{"formula": "Gd2Mo4O15", "sg": "P-1, no. 2", "xc": "DFT-r2SCAN", "magnetic moment per atom [μB per atom]": 0.0}